DFT results

hexagonal Ti2InN(0001)/cubic Rb2Te(111) Schottky contact
functional: r²SCAN+rVV10 with HSE06 band edges
remark: this method failed a lab check: a barrier's change between two metals on one substrate
electron Schottky barrier: -0.291 eV
hole Schottky barrier: 2.81 eV

ScCu/AlGaN2(0001) interface
functional: r²SCAN with HSE06 band edges
remark: this method failed its lab check
electron Schottky barrier: 2.07 eV
hole Schottky barrier: 2.12 eV

monoclinic MoO2(10-1)/monoclinic HfSe3(001) Schottky contact
functional: r²SCAN+rVV10 with HSE06 band edges
remark: this method failed a lab check: a barrier's change between two metals on one substrate
electron Schottky barrier: 0.81 eV
hole Schottky barrier: 0.02 eV

film of Nb(110) on AlN(10−10)
functional: r²SCAN+rVV10 with HSE06 band edges
electron Schottky barrier: 2.72 eV